DFT results

r2SCAN+D3(BJ) run on RbBeCl₃ (Cmc2₁) finished: frequency of the lowest Γ-point optical mode (negative values denote imaginary frequencies) = 53.06 1/cm, average high-frequency dielectric constant = 2.537, zero-frequency electronic refractive index (directional average) = 1.593